| Compound | Space group | Case | Theory | Result |
|---|---|---|---|---|
| monoclinic BaPa(PO4)2 | C2/c, #15 | - | r2SCAN | electron density of states mass 37 m_e; effective density of conduction states at 300 K 5.7e+21 per cm³; distance to the next conduction band of its spin 0.00 eV; hole density of states mass 30 m_e; effective density of valence states at 300 K 4e+21 per cm³ |
| orthorhombic PbCd2SnS4 | Pmmm, #47 | - | r2SCAN | density of states within about 0.2 eV of the Fermi level 0.139 states/eV per atom |
| trigonal SnPtS4 | P-3m1, #164 | pressure: 1 GPa | rev-vdW-DF2 | calculated smallest direct gap 1.231 eV |
| K2FeIrO6 | Fm-3m | - | r²SCAN+U | net magnetic moment 0.00 μB per atom |